Calculated properties

Within r²SCAN, La6CO5 (C2/m) is found to have a shortest distance between two atoms of 2.550 Å. Within HSE06, MgZn2Se2Te (Cm) is found to have a shortest distance between two atoms of 2.474 Å.